First-principles data

Crystal  Symmetry  Case  Method  Remark  Result
SrNiSn3  No. 107  -  MS-B86bl  -  DOS within ~0.2 eV of E_F 0.343 states/eV per atom
Ti2SiC  No. 123  +0.5% uniaxial deformation along [100]  TPSS  -  DOS within ~0.2 eV of E_F 0.195 states/eV per atom; mean Fermi velocity ⟨v_F⟩ 3.515 10⁵ m/s
AlIr2Sn2  No. 164  -  vdW-DF-cx  -  DOS within ~0.2 eV of E_F 0.238 states/eV per atom
C54 TiSi2  Fddd  -  AM05  -  DOS within ~0.2 eV of E_F 0.363 states/eV per atom
Li3Ga  No. 225  (110) plane strained biaxially by -2.4%  MS2  -  DOS within ~0.2 eV of E_F 0.379 states/eV per atom; mean Fermi velocity ⟨v_F⟩ 8.315 10⁵ m/s; ΔE vs. the undeformed cell 4.749 meV/atom; mean in-plane stress σ_∥ (positive = tensile) -2.006 GPa
NbWMoSe6  No. 8  -  r2SCAN+D3(BJ)  -  DOS within ~0.2 eV of E_F 0.391 states/eV per atom
Fe3Ni  Cmmm  -  r2SCAN  doubtful: two programs disagree under PBEsol  DOS within ~0.2 eV of E_F 0.741 states/eV per atom
TiVGe2Si2  No. 5  fixed TiNbGe2Si2 cell  r2SCAN  -  DOS within ~0.2 eV of E_F 0.396 states/eV per atom; direction-averaged ω_p 3.614 eV; orientation-averaged ρλ product 20.10 10⁻¹⁶ Ω m²